Li8O2BrCl3 (Amm2)
functional: PBEsol+D3
mixing energy relative to Li4OBr2 and Li4OCl2 in the I4/mmm structure: 4.201 meV atom⁻¹